Compound	Space group	Theory	Result
YPt3Ge	P4mm, no. 99	MACE-MPA-0 (machine-learned potential)	unit cell volume (5 atoms) 93.45 Å³
La3CuSiSe7	P63	DFT-PBEsol	unit cell volume (24 atoms) 589.4 Å³; volume per atom 24.56 Å³
Pb5SSe3Te	R3m	DFT-PBEsol	unit cell volume (hexagonal axes) 862.8 Å³; number of atoms in the cell 30
CoNiIr2	C2/m	DFT (r2SCAN)	unit cell volume 102.4 Å³; number of formula units Z 2; volume per atom 12.80 Å³
Ag6MgF8	R-3, no. 148	DFT (r2SCAN)	unit cell volume (hexagonal axes) 609.3 Å³; number of atoms in the cell 45
KLi2As	Pmmn	DFT (LDA)	unit cell volume (Z = 2) 173.2 Å³
TaMo3Au2	Amm2, no. 38	MS-PBEl	unit cell volume (Z = 2) 195.1 Å³
ilmenite-type ZnGeO3	-	hybrid DFT (HSE06)	unit cell volume (hexagonal axes, Z = 6) 296.4 Å³
Cs4ZnSb2	R-3m, no. 166	r2SCAN+rVV10	unit cell volume (hexagonal axes, Z = 3) 1080 Å³
double perovskite Ca2TiSiO6	-	PET-OMat-S (machine-learned potential)	unit cell volume (40 atoms) 419.6 Å³
SrGaInS4	P4/nbm, no. 125	DFT-PBEsol	unit cell volume 333.2 Å³; number of formula units Z 2; volume per atom 23.80 Å³
Bi12SnO20	I23	DFT (r2SCAN)	unit cell volume 1080 Å³; number of atoms in the cell 66
SrTaNb2C6	Cm, no. 8	DFT-PBE	unit cell volume 254.1 Å³; number of atoms in the cell 20
Sc2Se3	Immm	DFT (LDA)	unit cell volume 229.6 Å³; number of formula units Z 2; volume per atom 22.96 Å³
V5WRu4	P4/mmm, no. 123	PET-OMat-S (machine-learned potential)	unit cell volume (Z = 1) 138.1 Å³
GaAl2Ge3	P2/m, no. 10	DFT (r2SCAN)	unit cell volume 105.8 Å³; number of atoms in the cell 6; volume per atom 17.63 Å³